1. monoclinic Ag2In2SeS3 in C2, monoclinic: Boltzmann equation in r2SCAN off-diagonal share of κ_lat at room temperature with the r2SCAN meta-GGA 12.69 %, ratio of κ_L in the most conductive direction to that in the least conductive at room temperature (Boltzmann transport, r²SCAN) 1.43, lattice thermal conductivity along the least conductive direction at room temperature (BTE, r2SCAN) 0.69 W/m·K, mean relative phonon linewidth at room temperature (r2SCAN) 4.0 %, BTE-calculated mean phonon thermal conductivity κ_ph at room temperature using the r²SCAN functional 0.81 W/m·K